With DFT-r2SCAN, we obtain for indium titanate (In2TiO5) in Cmcm a phonon entropy Sph(50 K) of 10.4 J/(mol K), a phonon entropy Sph(100 K) of 40.0 J/(mol K), a phonon entropy Sph(200 K) of 106.4 J/(mol K), a phonon entropy Sph(298 K) of 162.4 J/(mol K), a phonon entropy Sph(600 K) of 283.2 J/(mol K) and a phonon entropy Sph(1000 K) of 380.0 J/(mol K).

With DFT-r2SCAN, we obtain for Ca2NbN3 in Cmc2_1 a phonon entropy Sph(50 K) of 6.0 J/(mol K), a phonon entropy Sph(100 K) of 25.2 J/(mol K), a phonon entropy Sph(200 K) of 72.6 J/(mol K), a phonon entropy Sph(298 K) of 113.4 J/(mol K), a phonon entropy Sph(600 K) of 203.4 J/(mol K) and a phonon entropy Sph(1000 K) of 276.0 J/(mol K).

Calculations on lithium manganese silicate (Li2MnSiO4) in Pmn2_1 with r²SCAN+U yield a phonon entropy Sph(50 K) of 5.6 J/(mol K), a phonon entropy Sph(100 K) of 23.2 J/(mol K), a phonon entropy Sph(200 K) of 71.2 J/(mol K), a phonon entropy Sph(298 K) of 119.2 J/(mol K), a phonon entropy Sph(600 K) of 230.4 J/(mol K) and a phonon entropy Sph(1000 K) of 325.6 J/(mol K).

With DFT-r2SCAN, we obtain for AgAuF6 in R-3 a phonon entropy Sph(50 K) of 42.4 J/(mol K), a phonon entropy Sph(100 K) of 96.0 J/(mol K), a phonon entropy Sph(200 K) of 185.6 J/(mol K), a phonon entropy Sph(298 K) of 250.4 J/(mol K), a phonon entropy Sph(600 K) of 379.2 J/(mol K) and a phonon entropy Sph(1000 K) of 478.4 J/(mol K).

With r²SCAN+rVV10, we obtain for POF in P2_1 a phonon entropy Sph(50 K) of 10.5 J/(mol K), a phonon entropy Sph(100 K) of 24.6 J/(mol K), a phonon entropy Sph(200 K) of 48.0 J/(mol K), a phonon entropy Sph(298 K) of 66.6 J/(mol K), a phonon entropy Sph(600 K) of 109.2 J/(mol K) and a phonon entropy Sph(1000 K) of 144.6 J/(mol K).

With DFT-r2SCAN, we obtain for olivine-type CaMgGeO4 a phonon entropy Sph(50 K) of 4.9 J/(mol K), a phonon entropy Sph(100 K) of 24.5 J/(mol K), a phonon entropy Sph(200 K) of 75.6 J/(mol K), a phonon entropy Sph(298 K) of 122.5 J/(mol K), a phonon entropy Sph(600 K) of 226.1 J/(mol K) and a phonon entropy Sph(1000 K) of 310.1 J/(mol K).

Calculations on zinc metaborate (ZnB2O4) in C2/c with DFT-r2SCAN yield a phonon entropy Sph(50 K) of 4.2 J/(mol K), a phonon entropy Sph(100 K) of 16.8 J/(mol K), a phonon entropy Sph(200 K) of 47.6 J/(mol K), a phonon entropy Sph(298 K) of 79.8 J/(mol K), a phonon entropy Sph(600 K) of 164.5 J/(mol K) and a phonon entropy Sph(1000 K) of 242.9 J/(mol K).

Calculations on CuPtF6 in P-1 with DFT-r2SCAN yield a phonon entropy Sph(50 K) of 16.8 J/(mol K), a phonon entropy Sph(100 K) of 54.4 J/(mol K), a phonon entropy Sph(200 K) of 128.8 J/(mol K), a phonon entropy Sph(298 K) of 189.6 J/(mol K), a phonon entropy Sph(600 K) of 313.6 J/(mol K) and a phonon entropy Sph(1000 K) of 412.0 J/(mol K).

With DFT-r2SCAN, we obtain for Sr2(SeO4)F2 in C2/c a phonon entropy Sph(50 K) of 19.8 J/(mol K), a phonon entropy Sph(100 K) of 65.7 J/(mol K), a phonon entropy Sph(200 K) of 152.1 J/(mol K), a phonon entropy Sph(298 K) of 218.7 J/(mol K), a phonon entropy Sph(600 K) of 356.4 J/(mol K) and a phonon entropy Sph(1000 K) of 465.3 J/(mol K).

Calculations on η-Nb3Fe3N in Fd-3m with DFT-r2SCAN yield a phonon entropy Sph(50 K) of 8.4 J/(mol K), a phonon entropy Sph(100 K) of 44.8 J/(mol K), a phonon entropy Sph(200 K) of 120.4 J/(mol K), a phonon entropy Sph(298 K) of 177.8 J/(mol K), a phonon entropy Sph(600 K) of 291.2 J/(mol K) and a phonon entropy Sph(1000 K) of 378.0 J/(mol K).

Calculations on AgNiAlF6 in P-31c with r²SCAN+U yield a phonon entropy Sph(50 K) of 23.4 J/(mol K), a phonon entropy Sph(100 K) of 65.7 J/(mol K), a phonon entropy Sph(200 K) of 146.7 J/(mol K), a phonon entropy Sph(298 K) of 214.2 J/(mol K), a phonon entropy Sph(600 K) of 353.7 J/(mol K) and a phonon entropy Sph(1000 K) of 464.4 J/(mol K).

With DFT-r2SCAN, we obtain for calcium magnesium silicide (CaMgSi) in Pnma a phonon entropy Sph(50 K) of 3.9 J/(mol K), a phonon entropy Sph(100 K) of 21.0 J/(mol K), a phonon entropy Sph(200 K) of 57.0 J/(mol K), a phonon entropy Sph(298 K) of 83.1 J/(mol K), a phonon entropy Sph(600 K) of 133.2 J/(mol K) and a phonon entropy Sph(1000 K) of 170.7 J/(mol K).

Calculations on BaMnSe2 in P2_1/c with r²SCAN+rVV10 yield a phonon entropy Sph(50 K) of 26.0 J/(mol K), a phonon entropy Sph(100 K) of 68.0 J/(mol K), a phonon entropy Sph(200 K) of 127.2 J/(mol K), a phonon entropy Sph(298 K) of 164.8 J/(mol K), a phonon entropy Sph(600 K) of 233.2 J/(mol K) and a phonon entropy Sph(1000 K) of 284.0 J/(mol K).

Measurements on CoO (cubic, Fm-3m) find a standard entropy of 12.66 cal/(mol K) (298 K). Calculations on zinc-blende cobalt(II) oxide (CoO) with r²SCAN+U yield a phonon entropy Sph(50 K) of 3.2 J/(mol K), a phonon entropy Sph(100 K) of 11.6 J/(mol K), a phonon entropy Sph(200 K) of 28.6 J/(mol K), a phonon entropy Sph(298 K) of 43.0 J/(mol K), a phonon entropy Sph(600 K) of 73.6 J/(mol K) and a phonon entropy Sph(1000 K) of 98.2 J/(mol K).

With r²SCAN+rVV10, we obtain for Pb2CdO2Cl2 in C2/m a phonon entropy Sph(50 K) of 45.5 J/(mol K), a phonon entropy Sph(100 K) of 106.4 J/(mol K), a phonon entropy Sph(200 K) of 194.6 J/(mol K), a phonon entropy Sph(298 K) of 255.5 J/(mol K), a phonon entropy Sph(600 K) of 371.0 J/(mol K) and a phonon entropy Sph(1000 K) of 459.2 J/(mol K).

With r²SCAN+U, we obtain for Sr4FePtO8 in Cmmm a phonon entropy Sph(50 K) of 25 J/(mol K), a phonon entropy Sph(100 K) of 98 J/(mol K), a phonon entropy Sph(200 K) of 241 J/(mol K), a phonon entropy Sph(298 K) of 350 J/(mol K), a phonon entropy Sph(600 K) of 573 J/(mol K) and a phonon entropy Sph(1000 K) of 746 J/(mol K).

With DFT-r2SCAN, we obtain for Y4Fe3B6 in C2/m a phonon entropy Sph(50 K) of 18 J/(mol K), a phonon entropy Sph(100 K) of 72 J/(mol K), a phonon entropy Sph(200 K) of 177 J/(mol K), a phonon entropy Sph(298 K) of 263 J/(mol K), a phonon entropy Sph(600 K) of 454 J/(mol K) and a phonon entropy Sph(1000 K) of 610 J/(mol K).

Calculations on Bi4Ir2O11 in P-1 with DFT-r2SCAN yield a phonon entropy Sph(50 K) of 46 J/(mol K), a phonon entropy Sph(100 K) of 129 J/(mol K), a phonon entropy Sph(200 K) of 284 J/(mol K), a phonon entropy Sph(298 K) of 408 J/(mol K), a phonon entropy Sph(600 K) of 670 J/(mol K) and a phonon entropy Sph(1000 K) of 879 J/(mol K).

With r²SCAN+U, we obtain for CuNiInF6 in P-31c a phonon entropy Sph(50 K) of 27.0 J/(mol K), a phonon entropy Sph(100 K) of 77.4 J/(mol K), a phonon entropy Sph(200 K) of 173.7 J/(mol K), a phonon entropy Sph(298 K) of 247.5 J/(mol K), a phonon entropy Sph(600 K) of 393.3 J/(mol K) and a phonon entropy Sph(1000 K) of 504.9 J/(mol K).

Calculations on V2Si2O7 in P-1 with r²SCAN+U yield a phonon entropy Sph(50 K) of 6 J/(mol K), a phonon entropy Sph(100 K) of 30 J/(mol K), a phonon entropy Sph(200 K) of 96 J/(mol K), a phonon entropy Sph(298 K) of 158 J/(mol K), a phonon entropy Sph(600 K) of 307 J/(mol K) and a phonon entropy Sph(1000 K) of 434 J/(mol K).

With DFT-r2SCAN, we obtain for Ba4ZrO6 in R-3c a phonon entropy Sph(50 K) of 40 J/(mol K), a phonon entropy Sph(100 K) of 111 J/(mol K), a phonon entropy Sph(200 K) of 234 J/(mol K), a phonon entropy Sph(298 K) of 326 J/(mol K), a phonon entropy Sph(600 K) of 505 J/(mol K) and a phonon entropy Sph(1000 K) of 642 J/(mol K).

With DFT-r2SCAN, we obtain for sodalite-type tetracalcium trialuminate (Ca4Al6O13) a phonon entropy Sph(50 K) of 23 J/(mol K), a phonon entropy Sph(100 K) of 92 J/(mol K), a phonon entropy Sph(200 K) of 248 J/(mol K), a phonon entropy Sph(298 K) of 389 J/(mol K), a phonon entropy Sph(600 K) of 713 J/(mol K) and a phonon entropy Sph(1000 K) of 984 J/(mol K).

With r²SCAN+U, we obtain for CrVO4-type vanadium(III) phosphate (VPO4) in Cmcm a phonon entropy Sph(50 K) of 2.4 J/(mol K), a phonon entropy Sph(100 K) of 13.8 J/(mol K), a phonon entropy Sph(200 K) of 48.0 J/(mol K), a phonon entropy Sph(298 K) of 81.0 J/(mol K), a phonon entropy Sph(600 K) of 160.2 J/(mol K) and a phonon entropy Sph(1000 K) of 229.8 J/(mol K).

With DFT-r2SCAN, we obtain for Mo3S4 in P-1 a phonon entropy Sph(50 K) of 7.0 J/(mol K), a phonon entropy Sph(100 K) of 35.7 J/(mol K), a phonon entropy Sph(200 K) of 105.0 J/(mol K), a phonon entropy Sph(298 K) of 161.0 J/(mol K), a phonon entropy Sph(600 K) of 273.7 J/(mol K) and a phonon entropy Sph(1000 K) of 361.2 J/(mol K).

Calculations on ScIn2CrO6 in R3 with r²SCAN+U yield a phonon entropy Sph(50 K) of 8 J/(mol K), a phonon entropy Sph(100 K) of 37 J/(mol K), a phonon entropy Sph(200 K) of 112 J/(mol K), a phonon entropy Sph(298 K) of 180 J/(mol K), a phonon entropy Sph(600 K) of 331 J/(mol K) and a phonon entropy Sph(1000 K) of 453 J/(mol K).

With r²SCAN+rVV10, we obtain for BaLa2Se4 in I-42d a phonon entropy Sph(50 K) of 39.2 J/(mol K), a phonon entropy Sph(100 K) of 115.5 J/(mol K), a phonon entropy Sph(200 K) of 221.9 J/(mol K), a phonon entropy Sph(298 K) of 288.4 J/(mol K), a phonon entropy Sph(600 K) of 408.8 J/(mol K) and a phonon entropy Sph(1000 K) of 497.7 J/(mol K).

Calculations on Tl2BeBr4 in P21/m with r²SCAN+rVV10 yield a phonon entropy Sph(50 K) of 93.8 J/(mol K), a phonon entropy Sph(100 K) of 177.8 J/(mol K), a phonon entropy Sph(200 K) of 278.6 J/(mol K), a phonon entropy Sph(298 K) of 342.3 J/(mol K), a phonon entropy Sph(600 K) of 459.9 J/(mol K) and a phonon entropy Sph(1000 K) of 548.1 J/(mol K).

Calculations on KOH·4H2O in P2_1/c with r²SCAN+rVV10 yield a phonon entropy Sph(50 K) of 22 J/(mol K), a phonon entropy Sph(100 K) of 68 J/(mol K), a phonon entropy Sph(200 K) of 147 J/(mol K), a phonon entropy Sph(298 K) of 212 J/(mol K), a phonon entropy Sph(600 K) of 360 J/(mol K) and a phonon entropy Sph(1000 K) of 495 J/(mol K).

With r²SCAN+rVV10, we obtain for nickel perchlorate (Ni(ClO4)2) in R-3 a phonon entropy Sph(50 K) of 15 J/(mol K), a phonon entropy Sph(100 K) of 54 J/(mol K), a phonon entropy Sph(200 K) of 129 J/(mol K), a phonon entropy Sph(298 K) of 190 J/(mol K), a phonon entropy Sph(600 K) of 336 J/(mol K) and a phonon entropy Sph(1000 K) of 461 J/(mol K).

Calculations on Ba2YNbO6 in I4/m with DFT-r2SCAN yield a phonon entropy Sph(50 K) of 25 J/(mol K), a phonon entropy Sph(100 K) of 81 J/(mol K), a phonon entropy Sph(200 K) of 182 J/(mol K), a phonon entropy Sph(298 K) of 259 J/(mol K), a phonon entropy Sph(600 K) of 417 J/(mol K) and a phonon entropy Sph(1000 K) of 540 J/(mol K).

With r²SCAN+U, we obtain for Sr3CaMn2O8 in P4mm a phonon entropy Sph(50 K) of 14 J/(mol K), a phonon entropy Sph(100 K) of 66 J/(mol K), a phonon entropy Sph(200 K) of 186 J/(mol K), a phonon entropy Sph(298 K) of 290 J/(mol K), a phonon entropy Sph(600 K) of 505 J/(mol K) and a phonon entropy Sph(1000 K) of 678 J/(mol K).

Experimentally, CrBr3 (R-3) has a standard entropy of 160 J/(mol K) (298 K). Calculations on rhombohedral chromium tribromide (CrBr3) with r²SCAN+U+rVV10 yield a phonon entropy Sph(50 K) of 20.8 J/(mol K), a phonon entropy Sph(100 K) of 56.4 J/(mol K), a phonon entropy Sph(200 K) of 111.2 J/(mol K), a phonon entropy Sph(298 K) of 148.0 J/(mol K), a phonon entropy Sph(600 K) of 215.6 J/(mol K) and a phonon entropy Sph(1000 K) of 266.4 J/(mol K).